Simulation summary

| Compound | Space group | System | Functional | Remark | Result |
|---|---|---|---|---|---|
| Ir/Cd2SeTe(001) | - | - | r²SCAN | - | areal energy density of the interface 1.42 J/m² |
| tetragonal TiTaRhIr | I-4m2 | - | r²SCAN | - | resistivity × MFP, worst axis 9.57 ×10⁻¹⁶ Ω m² |
| tetragonal Fr2K5O2Br3 | I4/mmm | - | HSE | - | calculated bandgap energy 2.16 eV |
| (SiO2)0.907(Al2O3)0.093 glass | - | - | r2SCAN+rVV10 | a learned potential made the glass; this method failed its lab check; its conductivities tend to be low | Allen-Feldman thermal conductivity at 100 K 0.444 W m-1 K-1; Allen-Feldman thermal conductivity at 150 K 0.623 W m-1 K-1; Allen-Feldman thermal conductivity at 200 K 0.749 W m-1 K-1; Allen-Feldman thermal conductivity at 250 K 0.841 W m-1 K-1; Allen-Feldman thermal conductivity at 400 K 1.01 W m-1 K-1; Allen-Feldman thermal conductivity at 500 K 1.07 W m-1 K-1 |
| hexagonal Hf6CuAs2 | P-62m | - | r²SCAN | metallic, and in good metals electrons carry most of the heat | Pugh's ductility index (B/G) 1.80; speed of longitudinal sound waves 4.43 km/s; vt 2.50 km/s; average sound velocity 2.78 km/s; θD 311 K; κ_min 0.74 W m-1 K-1 |
| Ca2LaSbO6 | Pc | - | r²SCAN | - | C46 -5.4 GPa |
| orthorhombic YCuGa | Pnma | - | r²SCAN | - | unscreened Drude plasma energy 3.74 eV; unscreened plasma energy (minimum over polarisation directions) 3.41 eV; energy of the lowest plasmon mode 13.67 eV; plasmonic figure of merit −ε′/ε″ at 633 nm 0.47; solar-weighted absorptance of an optically thick sample 43 %; fraction of daylight transmitted by a 10-nm-thick film 38 % |
| monoclinic Cu2Mn3O8 | C2/m | calculated at 600 K | r2SCAN+U | - | frequency at 50% cumulative lattice thermal conductivity 79 1/cm; frequency at 90% cumulative lattice thermal conductivity 245 1/cm |
| hexagonal Ni5P4 (pentanickel tetraphosphide) | P63mc | - | r²SCAN | - | nickel 3d density of states at the Fermi energy per eV per nickel atom 0.35; phosphorus 3p density of states at the Fermi energy per eV per phosphorus atom 0.19 |
| monoclinic RbSbSiS4 | P21/m | - | HSE | - | calculated bandgap energy 2.54 eV |
| Ir2NbGe2 | I4/mmm | - | HSE | - | density of states N(E) averaged over approximately EF ± 0.2 eV 0.298 states/eV per atom |
| monoclinic CuAg3Zn2Zr2Se8 | C2 | - | HSE | - | onset of the high-absorption region (α ≥ 10/μm) 2.737 eV; optical reflectivity at a wavelength of 589 nm 28.54 %; real refractive index (589 nm) 3.293; imaginary part of the refractive index at 589 nm 0.051; real refractive index (193 nm) 1.941; imaginary part of the refractive index at 193 nm 1.489 |
| C17H14S | P-1 | - | r2SCAN+rVV10 | - | energy separation between the two highest valence bands 0.17 eV |
| tetragonal Sc2AlN3 | I4/mmm | pressurized to 3 GPa | r²SCAN | without LO-TO splitting | maximum zone-center phonon frequency (no LO-TO splitting) 750 1/cm |
| triclinic C8H9N3O | P-1 | - | r2SCAN+rVV10 | - | formation energy relative to the convex hull 243 meV/atom; cohesive energy 4.85 eV/atom; volumetric mass density 1.44 g/cm³ |
| SrYIr4 | F-43m | - | RPA@r2SCAN | doubtful: it includes the strain energy of another functional's geometry | E_f -0.54 eV/atom |
| C32H32N6O2 | P-1 | - | r2SCAN + spin-orbit coupling | - | valence-band spin splitting 0.00 meV; linear spin-splitting coefficient for holes 0.00 eV Å; conduction-band spin splitting 0.00 meV; CB spin-splitting coefficient α 0.00 eV Å |
| Im-3m Ta(110) on Pnma MoO3(100) | - | - | r2SCAN+rVV10 | this method failed a lab check: work of separation | interface separation energy 3.82 J/m² |
| orthorhombic ZnBeO2 | Pna21 | - | HSE | - | calculated bandgap energy 4.77 eV |
| orthorhombic C2H2Cl2Cu2N3 | Pnna | - | r2SCAN+rVV10 | - | formation energy relative to the convex hull 143 meV/atom; cohesive energy 4.36 eV/atom; volumetric mass density 3.12 g/cm³ |
| tetragonal Cu2InGaS4 | I-4 | in the unit cell of Cu2InGaSe4 | GGA-PBEsol | without LO-TO splitting | maximum zone-center phonon frequency (no LO-TO splitting) 392 1/cm |
| Ru3PtGa4 | R-3m | (10-10) surface, 4.9 Å film | GGA-PBEsol | - | work function φ 4.87 eV |
| tetragonal Ca2SrSn2O7 | I4/mmm | - | AM05 | - | me* 0.35 mₑ |
| tetragonal Hf4Mn | I4/m | - | r²SCAN | - | magnetization M 0.00 μB per atom |